DFT results

crystal	space group	theory	direct absorption coefficient at 589 nm [per μm]	photovoltaic efficiency limit of a 0.5 μm film from direct optical transitions [%]
cubic Ga$_{3}$AlP$_{4}$	P$\bar{4}$3m, No. 215	r2SCAN shifted to the HSE06 gap	0.00	7.8
cubic francium ruthenium chloride (Fr2RuCl6)	Fm-3m	r2SCAN+rVV10 shifted to the HSE06 gap	1.1	10.3